formula; symmetry; method; result
monoclinic Ca2AgTaO6; P21/m; r2SCAN meta-GGA; "4d orbital population per Ag atom (occupied states) 9.1; centroid of the occupied Ag 4d PDOS (E_VBM = 0) -3.86 eV; 5d orbital population per Ta atom (occupied states) 2.4; centroid of the occupied Ta 5d PDOS (E_VBM = 0) -3.51 eV; 2p orbital population per O atom (occupied states) 5.1; centroid of the occupied O 2p PDOS (E_VBM = 0) -2.02 eV"
orthorhombic ZrNb3; Cmcm; r2SCAN meta-GGA; "4d orbital population per Zr atom (occupied states) 3.0; occupied Zr 4d band centre relative to E_F -1.57 eV; 4d orbital population per Nb atom (occupied states) 4.3; occupied Nb 4d band centre relative to E_F -1.61 eV"
monoclinic In6GaBi2; C2/m; r2SCAN+rVV10; "4p orbital population per Ga atom (occupied states) 1.7; 6s orbital population per Bi atom (occupied states) 1.7; occupied Bi 6s band centre relative to E_F -10.71 eV; 6p orbital population per Bi atom (occupied states) 3.1; occupied Bi 6p band centre relative to E_F -2.79 eV"
Gd2TiO5; Pnma; r2SCAN meta-GGA; "5d orbital population per Gd atom (occupied states) 1.2; centroid of the occupied Gd 5d PDOS (E_VBM = 0) -2.43 eV; 4f orbital population per Gd atom (occupied states) 7.1; centroid of the occupied Gd 4f PDOS (E_VBM = 0) -2.06 eV; 3d orbital population per Ti atom (occupied states) 2.0; centroid of the occupied Ti 3d PDOS (E_VBM = 0) -3.01 eV"